Simulation summary

Compound  Symmetry  Functional  Result
C8H6N6O5  P-1  r2SCAN+rVV10  hole mass (at 13° from [101]) 4.6 m_e; hole mass (at 12° from the normal to the ac plane) 8.6 m_e; hole mass (at 29° from the normal to the bc plane) 22 m_e
Rb2CdZn2Se4  C2/m  r2SCAN+rVV10  hole mass (along b) 0.32 m_e; hole mass (at 3° from c) 3.2 m_e; hole mass (at 3° from the normal to the bc plane) 18 m_e
C17H14O  P-1  r2SCAN+rVV10  hole mass (at 6° from the normal to the ab plane) 15 m_e; hole mass (at 19° from b) 20 m_e; hole mass (at 21° from [1−10]) 44 m_e
C8H10O3  P-1  r2SCAN+rVV10  hole mass (at 7° from a) 6.6 m_e; hole mass (at 9° from [01−1]) 16 m_e; hole mass (at 4° from [111]) 31 m_e
C16H20CoN14  P-1  r2SCAN+rVV10  hole mass (at 8° from [101]) 11 m_e; hole mass (at 15° from [11−1]) 48 m_e
MnTi2NbO8  Cmmm  r2SCAN+U  hole mass (along b) 1.5 m_e; hole mass (along c) 17 m_e; hole mass (along a) 21 m_e
Y2(SO4)3 (yttrium(III) sulfate)  R-3c  DFT-r2SCAN  hole mass (in the ab plane) 9.8 m_e; hole mass (along c) 8.4 m_e
KBeCrO3  P21/m  r2SCAN+U  hole mass (along b) 3.1 m_e; hole mass (at 14° from the normal to the bc plane) 16 m_e; hole mass (at 14° from c) 29 m_e